First-principles data

rock-salt SrS (Fm-3m); PBE; unit cell volume (8 atoms): 224.2 Å³
CoMnFeO4 (C2/c); r2SCAN+U; unit cell volume (Z = 4): 297.1 Å³; volume per atom: 10.61 Å³
LiSi2C4 (Amm2); PET-OMAD-S (machine-learned potential); unit cell volume (Z = 2): 169.5 Å³; volume per atom: 12.11 Å³
TiBiO3 (Pm-3m); r2SCAN; unit cell volume: 61.09 Å³; number of formula units Z: 1
Nb2TcRhAs2 (P21/m); r2SCAN; unit cell volume (12 atoms): 186.1 Å³; volume per atom: 15.51 Å³
PdNiBi (P-62m); HSE06; unit cell volume (Z = 3): 154.7 Å³
Co3NiCu2 (Pm); PBEsol; unit cell volume (6 atoms): 64.43 Å³; volume per atom: 10.74 Å³
Cs2Ba2NpO6 (C2/m); r2SCAN+U; unit cell volume: 515.2 Å³; number of formula units Z: 2